CuAu-I AlGaAs$_{2}$, carriers: both; PBEsol, with HSE06's band energies; percentage of n-type resistivity due to acoustic-phonon scattering, rounded to the nearest 5%: 15 %; HSE06 electron DOS effective mass: 0.29 m_0; μ$_{h}$ (best axis, full matrix elements): 260 cm² V⁻¹ s⁻¹; μ$_{h}$ ⊥ c (tetragonal, trigonal or hexagonal): 260 cm² V⁻¹ s⁻¹; hole mobility parallel to the c axis of a uniaxial crystal: 250 cm² V⁻¹ s⁻¹; hole mobility weighted by the density-of-states effective mass to the power 3/2: 120 cm² V⁻¹ s⁻¹